Calculated properties

Crystal; Space group; Case; observed; Functional; Result
In3NPSb; P3m1; -; -; WC; computed VBM–CBM gap 0.0 eV
Ce2PaS6; Immm; -; -; r²SCAN; density of states at the Fermi level with spin-orbit coupling 0.67 per eV per atom
alpha-diplatinum silicide; -; -; -; PBEsol; lowest optical-branch frequency at the BZ center (negative for an imaginary mode) 44.96 cm-1
WCoP (tungsten cobalt phosphide); Pnma; -; -; r²SCAN; "ω_p 2.61 eV; rms band velocity at the Fermi level 2.94 ×10⁵ m/s; λ × ρ_0 22.1 ×10⁻¹⁶ Ω m²; lowest free-carrier plasma energy 1.81 eV; plasma frequency along the direction where it is highest 3.11 eV; ρλ product along the best axis 14.8 ×10⁻¹⁶ Ω m²"
Cr-Co-Ru compound Cr5Co6Ru; Cmmm; -; -; r²SCAN; total magnetic moment per atom 1.6 μ_B/atom
Zn2HgTe3; P1; -2.4% uniaxial strain along [001]; -; PBEsol; "E_strain 2.864 meV per atom; longitudinal stress in uniaxial tension (+) or compression (−) -1.420 GPa"
NaInS2; P-4m2; -; NaInS2 (R-3m): band gap = 2.3 eV; HSE06; "computed direct gap E_g^dir 2.65 eV; computed electronic band gap E_g with SOC included 2.63 eV; mass per unit volume 3.14 g/cm3; energy above the lowest-energy combination of other phases 25 meV per atom"
HfTaMoO6 (hafnium tantalum molybdenum oxide); P-31c; at T = 300 K; -; r2SCAN+U; "frequency below which phonons contribute 50% of κ_L in 100 nm grains 93 cm-1; frequency below which phonons contribute 90% of κ_L in 100 nm grains 270 cm-1"
CoTiTaO6 (cobalt titanium tantalum oxide); P42nm; -; -; r2SCAN+U; "mass per unit volume 6.86 g/cm3; formation energy per atom including spin-orbit coupling -2.633 eV atom⁻¹"
C14H15NO4; C2/c; -; -; r2SCAN+rVV10; "average Bader charge of C 0.21 e; average Bader charge of H 0.22 e; average Bader charge of O -1.27 e; average Bader charge of N -1.20 e"
LiPbI3 (lithium lead iodide); R-3; -; -; r²SCAN; ΔH_f -1.0 eV atom⁻¹
rhombohedral lanthanum aluminate; -; -; -; r²SCAN; "average self-force constant of La 196 N/m; average self-force constant of Al 318 N/m; average self-force constant of O 206 N/m"
TiGeO4; I-4m2; -1.2% biaxial strain in the (110) plane; -; r²SCAN; "lowest optical-branch frequency at the BZ center (negative for an imaginary mode) 191.9 cm-1; mean electronic dielectric constant ε_∞ 4.843; long-wavelength refractive index n_∞ averaged over polarisation directions 2.201"
YScW2N6 (yttrium scandium tungsten nitride); C2/c; at T = 300 K; -; r²SCAN; "frequency below which phonons contribute 50% of κ_L in 100 nm grains 71 cm-1; frequency below which phonons contribute 90% of κ_L in 100 nm grains 183 cm-1"
Zr-Zn-Ga compound Zr4ZnGa; P4/mcc; -; -; r²SCAN; "lightness (L*) 79; CIELAB a* -2; b* coordinate in CIELAB colour space 0.00; C*_ab 2"
Pu2C3-type lanthanum sesquicarbide; -; -; -; r²SCAN; ΔH_f -0.3 eV atom⁻¹